Computed values

When ordered CdTe0.8S0.2 (space group R3m) (T = 300 K) is calculated with r2SCAN+rVV10, the lattice thermal conductivity (a) is 3.2 W/(m K), the lattice thermal conductivity (b) is 3.2 W/(m K) and the lattice thermal conductivity (c) is 2.9 W/(m K). When Rb2MoSe3 (space group C2/m) is calculated with r2SCAN+rVV10, the electrons per atom (filled shells, Rb 4p) is 6.0, the band centre from the valence band top (filled shells, Rb 4p) is -11.80 eV, the electrons per atom (filled shells, Mo 4d) is 5.1, the band centre from the valence band top (filled shells, Mo 4d) is -3.32 eV, the electrons per atom (filled shells, Se 4p) is 4.7 and the band centre from the valence band top (filled shells, Se 4p) is -3.12 eV. When C2H10Li2N2O8S2 (space group C2/c) is calculated with r2SCAN+rVV10, the energy above hull is 52 meV/atom, the cohesive energy is 4.17 eV/atom and the density is 2.03 g/cm³. When ZrCuSn (space group P63mc) is calculated with DFT-LDA (remark: doubtful: it includes the strain energy of another functional's geometry), the formation energy is -0.45 eV/atom. When C10H12MnO4P (space group P-1) is calculated with r2SCAN+rVV10, the energy above hull is 284 meV/atom, the cohesive energy is 4.78 eV/atom and the density is 1.71 g/cm³. When Rb8Ni3O8 (space group C2/m) is calculated with r2SCAN+U, the nearest neighbours (Ni–O) is 1.69 Å and the nearest neighbours (Rb–O) is 2.78 Å. When C2H3O7PU (space group P21/c) is calculated with r2SCAN+rVV10, the hole density of states mass is 22 m_e, the effective density of valence states at 300 K is 2.6e+21 per cm³ and the distance to the next valence band is 0.00 eV. When Pb2AlTaO6 (space group Fm-3m) (at 4.5 GPa) is calculated with HSE06 hybrid DFT (remark: without LO-TO splitting), the highest zone-center phonon frequency is 874 cm-1. We ran HSE06 hybrid DFT on Li2ZnCl2Br2 (space group Cmmm) and found that its elastic Debye temperature is 225.1 K. We ran r2SCAN+rVV10 on C9H11FN2O5 (space group P21) and found that its electrons per atom (filled shells, C 2p) is 2.4, its band centre from the valence band top (filled shells, C 2p) is -5.60 eV, its electrons per atom (filled shells, H 1s) is 0.6, its band centre from the valence band top (filled shells, H 1s) is -5.75 eV, its electrons per atom (filled shells, O 2p) is 4.6 and its band centre from the valence band top (filled shells, O 2p) is -3.42 eV. When CaFeTi(PO4)3 (space group R3c) is calculated with r2SCAN+U, the bulk over shear modulus is 2.25, the longitudinal sound speed is 8.35 km/s, the transverse sound speed is 4.41 km/s, the mean sound speed is 4.93 km/s, the Debye temperature is 628 K and the minimum lattice thermal conductivity is 1.7 W/(m K). We ran r2SCAN meta-GGA on RuIr5B4 (space group C2/m) and found that its resistivity times mean free path along worst axis is 11.3 ×10⁻¹⁶ Ω m². When GaF3 (space group R-3c) (at 300 K) is calculated with r2SCAN meta-GGA, the lattice thermal conductivity is 12 W/(m K), the isotopically pure lattice thermal conductivity is 12 W/(m K), the lattice thermal conductivity in 100 nm grains is 8.4 W/(m K), the lattice thermal diffusivity is 4.0 mm²/s, the isochoric heat capacity is 2.92 MJ/(m³ K) and the heat capacity weighted anharmonic linewidth percent of frequency is 1.9. When Pb2MgSnSe4 (space group P2/m) is calculated with DFT-LDA, the calculated band gap is 0.00 eV. We ran r2SCAN meta-GGA on Ba2AgF8 (space group Immm) and found that its mean Bader charge (Ag) is 1.53 e, its mean Bader charge (Ba) is 1.74 e and its mean Bader charge (F) is -0.63 e. When cubic strontium oxide (100) on rhombohedral sodium nitrate (10-14) is calculated with r2SCAN+rVV10, the work of separation is 0.345 J/m², the shortest distance across is 2.41 Å and the interface dipole is -0.0242 eV. When SnSi11 (space group Pm) is calculated with HSEsol, the calculated widest gap near the Fermi level is 0.731 eV and the calculated gap between filled and empty levels is 0.731 eV. We ran r2SCAN meta-GGA on SrAg5Al7 (space group Imm2) and found that its elastic constant (C11) is 157 GPa, its elastic constant (C12) is 57.9 GPa, its elastic constant (C13) is 49.6 GPa, its elastic constant (C22) is 168 GPa, its elastic constant (C23) is 39.5 GPa and its elastic constant (C33) is 164 GPa. We ran r2SCAN meta-GGA on Hf3V2Ga3 (space group P63/mcm) and found that its mean Bader basin volume (Hf) is 16.8 Å³, its mean Bader basin volume (V) is 12.7 Å³ and its mean Bader basin volume (Ga) is 20.8 Å³. We ran HSE06 hybrid DFT on HfAu3S4 (space group P-43m) and found that its calculated band gap is 0.00 eV. We ran DD-r2SCANH on CsKAgSb (space group P21/m) (-3.6% biaxial strain in the (001) plane) and found that its calculated smallest direct gap is 2.017 eV. We ran r2SCAN meta-GGA on BaRuIrGe2 (space group I-4m2) and found that its electron phonon coupling lambda is 0.26, its three lowest branches share of lambda is 42 %, its superconducting temperature is 0.00 K, its superconducting temperature anisotropic is 0.00 K, its Sommerfeld coefficient with phonon enhancement is 5.4 mJ/(K² mol of formula units) and its states of both spins at Fermi level is 0.36 per eV per atom. When C5H3AgBrNO3S (space group C2/c) is calculated with r2SCAN+rVV10, the hole mass (along b) is 5.8 m_e and the hole mass (at 11° from [10−1]) is 41 m_e. We ran r2SCAN+rVV10 on C24H20N2O10Pb2 (space group P-1) and found that its field gradient Vzz (N) is -9.29 ×10²¹ V/m², its field gradient's asymmetry (N) is 0.19, its quadrupole coupling size (N) is 4.59 MHz, its highest NQR line (N) is 3.66 MHz, its field gradient Vzz (Pb) is -24.1 ×10²¹ V/m² and its field gradient's asymmetry (Pb) is 0.74.